Simulation summary

According to r2SCAN meta-GGA, VMoRh6 (P-6m2, no. 187) has an unscreened Drude plasma frequency ħω_p of 4.77 eV, an energy of the lowest plasmon mode of 9.91 eV, an absorptance averaged over the solar spectrum in the opaque limit of 31 %, a luminous transmittance of a 10 nm thick film of 5 %, a spectral width of the indefinite-permittivity range of 0.00 eV and a mean imaginary dielectric constant ε₂ due to interband transitions at wavelengths of 800 to 2500 nm of 52. According to r2SCAN meta-GGA, Cu3In (P63/mmc) has a net magnetic moment μ of 0.00 μB per atom.